We ran r2SCAN+rVV10 on Co3Ni3Pt (space group P63/m, No. 176) and found that its total spin moment is 8.35 μB/formula unit. When CdMg2O8V2 (space group P21/c, No. 14) is calculated with PBE+U, the total spin moment is 0.00 μB/formula unit. We ran r2SCANh on Mg3SeTe2 (space group Cc, No. 9) and found that its total spin moment is 0.00 μB/formula unit. When As4C6Hf9 (space group P-3m1, No. 164) is calculated with PBEsol, the total spin moment is 0.00 μB/formula unit. We ran r²SCAN on C3Mo2SnTi2 (space group P3m1, No. 156) and found that its total spin moment is 0.00 μB/formula unit. We ran PBE on CsCl-type HgSm (remark: 4f moments left out) and found that its total spin moment is 0.4 μB/formula unit. When Cl5FeSrTl (space group C2/c, No. 15) is calculated with r2SCAN+U+rVV10, the total spin moment is 4.0 μB/formula unit. When Al2FeO4 (space group Fd-3m, No. 227) is calculated with rev-vdW-DF2 (remark: in its own antiferromagnetic order), the total spin moment is 0.00 μB/formula unit. When MgNiF4 (space group Cmmm) is calculated with r²SCAN, the total spin moment is 0.00 μB/formula unit. When EuMn2Sb2 (space group P-3m1) is calculated with r²SCAN (remark: not the ground state), the total spin moment is 16.59 μB/formula unit. We ran r²SCAN on NiFeSe4 (space group P2/m) and found that its total spin moment is 0.00 μB/formula unit. When GeLi3Zn (space group R3m, No. 160) is calculated with r²SCAN, the total spin moment is 0.00 μB/formula unit. When In2S5Ti (space group P-1, No. 2) is calculated with r2SCAN+rVV10, the total spin moment is 0.00 μB/formula unit. We ran WC on CrMo2Pt8W (space group I4/mmm, No. 139) (remark: another spin order may be lower) and found that its total spin moment is 0.85 μB/formula unit. When CuKNd2S4 (space group Cmcm, No. 63) is calculated with r²SCAN (remark: 4f moments left out), the total spin moment is 0.00 μB/formula unit. When NaO6RuSrTi (space group I-4, No. 82) is calculated with r2SCAN+rVV10, the total spin moment is 0.00 μB/formula unit. When Ba2CuBi (space group Fm-3m) is calculated with HSE06, the total spin moment is 0.00 μB/formula unit. When AlSi2VW8 (space group P42/mmc, No. 131) is calculated with r²SCAN, the total spin moment is 0.00 μB/formula unit. We ran PBEsol on Co2Rh3Ru7 (space group P-62m, No. 189) (remark: another spin order may be lower) and found that its total spin moment is 0.94 μB/formula unit. When Tl2WO4 (space group C2) is calculated with PBE, the total spin moment is 0.00 μB/formula unit. We ran PBE+U on Ba4Cr3O12Ti (space group Cmmm, No. 65) (remark: another spin order may be lower) and found that its total spin moment is 6.06 μB/formula unit. When AlLaMgTe4 (space group I-4, No. 82) is calculated with r2SCAN+rVV10, the total spin moment is 0.00 μB/formula unit. When Ba2O6RuTi (space group P4/mmm, No. 123) is calculated with TPSS (remark: another spin order may be lower), the total spin moment is 1.86 μB/formula unit. We ran r²SCAN on Pt5Rh (space group P-3m1, No. 164) and found that its total spin moment is 0.00 μB/formula unit. We ran r²SCAN on Pd3Ge2O5 (space group P321) and found that its total spin moment is 0.00 μB/formula unit. We ran r²SCAN on CSbY3 (space group Cmcm, No. 63) and found that its total spin moment is 0.71 μB/formula unit. We ran r2SCAN+rVV10 on Ba2O7Sr2 (space group P4/m, No. 83) and found that its total spin moment is 0.00 μB/formula unit. When CoFe3Ni2 (space group Pmmm, No. 47) is calculated with optPBE-vdW (remark: another spin order may be lower), the total spin moment is 10.48 μB/formula unit. When MnAu (space group P4/mmm) is calculated with r²SCAN, the total spin moment is 0.00 μB/formula unit. We ran PBEsol+SOC on BaCoO6PbU (space group I-4m2, No. 119) (remark: another spin order may be lower) and found that its total spin moment is 0.86 μB/formula unit. When Ca2N4Y3 (space group R-3m, No. 166) is calculated with PBEsol, the total spin moment is 0.00 μB/formula unit. When Co4NiPt2Rh (space group P4/mmm, No. 123) is calculated with HLE17 (remark: another spin order may be lower), the total spin moment is 9.73 μB/formula unit.